## Sc2MoGa5 [No. 107]
r²SCAN results
first-neighbor distance r(Mo–Ga): 2.59 Å
nearest-neighbour spacing d(Ga–Ga): 2.60 Å
first-neighbor distance r(Sc–Ga): 2.80 Å

## spinel MgCo2O4
r2SCAN+U results
bulk modulus B: 215 GPa